Calculations on xenotime-type scandium(III) phosphate with GW (G0W0 from r2SCAN) yield a calculated minimum direct band gap of 8.28 eV, a quasiparticle weight at the valence band maximum of 0.79 and a CBM quasiparticle weight Z of 0.78.
With r2SCAN+D3(BJ)-ATM, we obtain for Sb substituting for Sn in CdGa2SnO6 (space group C2/c) (1 in 4) a calculated widest gap in the density of states around E_F of 1.956 eV and a calculated energy gap between occupied and unoccupied states of 0.000 eV.
With hybrid DFT (HSE06), we obtain for Cu2SiS3 (space group Cmc21) a calculated E_gap of 2.39 eV. Experimentally, Cu2SiS3 (phase not stated) has a band gap of 2.56 eV.
Calculations on SnZrMg2O6 (space group R3) with WC yield an electron effective mass of 0.46 m0.
Calculations on RhBa3 (space group Cmcm) with r2SCAN+rVV10 yield an E_f of -0.15 eV per atom.
With DFT (r2SCAN), we obtain for Y2Rh2Si (space group C2/c) (remark: metallic, and in good metals electrons carry most of the heat) a ratio of bulk modulus to shear modulus of 3.50, a longitudinal speed of sound of 4.73 km s⁻¹, a transverse sound velocity of 2.15 km s⁻¹, a Debye sound velocity v_D of 2.43 km s⁻¹, a θ_Debye of 269 K and a theoretical minimum κ_L of 0.70 W/m-K.
With DFT (r2SCAN), we obtain for Ga6PtRh5 (space group Immm) a mean Bader atomic volume of rhodium of 16.3 Å³, a mean Bader atomic volume of platinum of 18.5 Å³ and a mean Bader atomic volume of gallium of 10.9 Å³.
With HSE06 + SOC, we obtain for electrons in WSb2O6 (space group P-1) a maximum S²σ/τ at 300 K of 6.5 ×10¹⁰ W/(m K² s), a maximum S²σ/τ at 600 K of 12 ×10¹⁰ W/(m K² s) and a maximum S²σ/τ at 900 K of 17 ×10¹⁰ W/(m K² s).
With r2SCAN0, we obtain for KGaSnSe4 (space group I222) an E_f of -0.90 eV per atom.
With DFT (r2SCAN), we obtain for Zn3K2F8 (space group C2/m) an E_f of -2.73 eV per atom.
With r2SCAN with HSE06 band edges, we obtain for the V_S defect in copper(I) tetrathiophosphate (space group Pmn21) (4b lattice site, (x, y, z) = (0.24, 0.67, 0.62), growth limit where this defect forms most easily) (remark: further charges may be stable) an energy of defect formation with the Fermi level at the gap centre of 1.25 eV.
With Boltzmann equation in r2SCAN+rVV10, with Sn's mass set to 28.1, we obtain for Sn4Al2O11 (space group P-1) (temperature: 300, mass of: Sn, mass: 28.1) a directionally averaged κ_L at 300 K from the r2SCAN phonon BTE with one element's mass altered of 20.72 W/m-K, a largest principal value of the r2SCAN BTE lattice thermal conductivity tensor at 300 K with the mass of one element artificially altered of 24.93 W/m-K, a smallest principal component of the lattice thermal conductivity tensor at 300 K from the Boltzmann transport equation with r²SCAN and a modified mass for one element of 17.34 W/m-K, a ratio of maximum to minimum directional lattice thermal conductivity at 300 K from the Boltzmann transport equation with r2SCAN and an altered atomic mass for one element of 1.44, an isotopically pure average lattice thermal conductivity at 300 K (r2SCAN, BTE, one element's mass changed) of 20.85 W/m-K and a mean fractional linewidth ⟨Γ/ω⟩ at T = 300 K from the phonon BTE (r2SCAN, one element assigned a different mass) of 0.80 %.
With DD-RSH-CAM with spin-orbit coupling, we obtain for TlAlSiO4 (space group Pnma) a calculated DD-RSH-CAM direct–fundamental gap difference E_g,dir − E_g of 0.06 eV.
With PBEsol+DMFT at 600 K with a fixed double counting, paramagnetic, we obtain for Fe4Nb2ZrSi (space group R3m) (double counting: fixed, bands: pbesol, kelvin: 600) a DMFT-calculated electronic gap of the paramagnet of 0.0 eV, an effective mass enhancement from dynamical mean-field theory of 1.95, an electronic specific heat coefficient γ per formula unit from dynamical mean-field theory of 76.7 mJ/(mol K²), a DMFT long-time local moment along one axis in the paramagnetic state, maximum over sites of 0.90 μB and a largest single-axis instantaneous local moment from dynamical mean-field theory of 1.96 μB.
With DFT (r2SCAN), we obtain for lutetium tungstate (space group C2/c) a minimum W–O interatomic distance of 1.75 Å and a minimum Lu–O interatomic distance of 2.25 Å.
Calculations on barium zinc oxide (space group P3121) with r2SCAN0 yield a net spin moment of 0.00 μB/atom.
Calculations on AuCo4Ta (space group F-43m) with hybrid DFT (HSE06) yield a calculated E_gap of 0.00 eV.
With hybrid DFT (HSE06), we obtain for the (001) surface plane of tetragonal strontium magnesium tungstate (terminated by a half-occupied layer of Sr2O2 over MgWO4, from the bulk band edges) a surface IP of 4.88 eV.
With DFT (r2SCAN), we obtain for NiCo3Ti2 (space group R-3m) an ε_2 at 3 eV excluding the intraband (Drude) term of 24 and an ε_2 at 5 eV excluding the intraband (Drude) term of 8.5.
With r2SCAN + SOC, we obtain for electrons in CuSi2P3 (space group Cc) (remark: The undoped crystal's own electrons and holes change the coefficient by 10 μV/K or more up to 10¹⁸ per cm³ at 600 K and up to 10¹⁹ at 900 K, and the second set's often at heavier doping and lower temperature too. Those values hang on the gap, and on giving electrons and holes the same relaxation time. r2SCAN usually makes a gap too narrow. HSE06 gives these bands a gap of 0.98 eV) a S at carrier concentration 1e+18 cm⁻³ and T = 600 K of -398 μV K⁻¹, a S at carrier concentration 1e+19 cm⁻³ and T = 600 K of -378 μV K⁻¹, a S at carrier concentration 1e+20 cm⁻³ and T = 600 K of -202 μV K⁻¹ and a S at carrier concentration 1e+21 cm⁻³ and T = 600 K of -74 μV K⁻¹.
With DFT (r2SCAN), we obtain for AlGa5Y (space group P4/mmm) an unscreened Drude plasma energy of 6.17 eV, a minimum unscreened plasma energy over polarizations of 5.70 eV, an energy of the lowest plasmon mode of 14.19 eV, a −ε_1/ε_2 at 633 nm of 0.59, an opaque-surface solar absorptance α_sol of 24 % and a visible light transmittance of a 10 nm film of 9 %.
Calculations on Th2AcRb3Te6 (space group C2/m) with r2SCAN+rVV10 yield a bulk resistivity times mean free path along the axis where the product is largest of 140 ×10⁻¹⁶ Ω m².
With DFT (r2SCAN), we obtain for Pd6Na2P (space group Fm-3m) a wavelength of the reflectance dip of 450 nm and a reflectivity at the dip wavelength of 35 %.
Calculations on In4PAsSb2 (space group Pmm2) (+1% (001) biaxial strain, out-of-plane dimension fixed) with PET-OMat-S+D3(BJ) (machine-learned potential) yield a strain energy E_s of 2.024 meV per atom and a mean in-plane stress (negative in compression) of 1.018 GPa.
Calculations on TiPtS4 (space group P-3m1) with HSE06+D3(BJ) (remark: without LO-TO splitting) yield a highest-frequency Γ mode without LO–TO splitting of 403 1/cm.
With hybrid DFT (HSE06), we obtain for the (F_i–F_i) defect complex in 4H-carborundum (space group P63mc) a (0/2-) defect level above the top of the valence band of 2.01 eV and a (0/2-) defect level below the bottom of the conduction band of 1.13 eV.
With DFT (r2SCAN), we obtain for AuPt2Pd9 (space group P4/mmm) a saturation magnetization of 0.20 T and a Fermi-level spin polarization of -32 %.
With HSE06 + SOC, we obtain for electrons in Ag5YBa2S6 (space group C2/m) a S at carrier concentration 1e+18 cm⁻³ and T = 900 K of -591 μV K⁻¹, a S at carrier concentration 1e+19 cm⁻³ and T = 900 K of -394 μV K⁻¹, a S at carrier concentration 1e+20 cm⁻³ and T = 900 K of -206 μV K⁻¹ and a S at carrier concentration 1e+21 cm⁻³ and T = 900 K of -55 μV K⁻¹.
With r2SCAN+rVV10, we obtain for Cr2MnK2Se6 (space group C2/m) a Curie temp. of 88 K, a T_MF of 289 K and a T_CW of 286 K.
Calculations on Hg2SiTe4 (space group P1) with DFT-PBEsol yield an E_f of -0.04 eV per atom.
Calculations on ReInBa2O6 (space group Fm-3m) with DFT (r2SCAN) yield a fractional change in magnetic moment per fractional change in volume of 0.07 and a B of 162 GPa.
Calculations on Co4PtNi (space group P6/mmm) with EAM (force field) yield an elastic stiffness constant C44 of 30.25 GPa, a ν_VRH of 0.365, a v_L (polycrystal) of 4.954 km s⁻¹, a transverse elastic wave velocity in the polycrystal of 2.287 km s⁻¹ and an elastic Debye temperature θ_D of 340.1 K.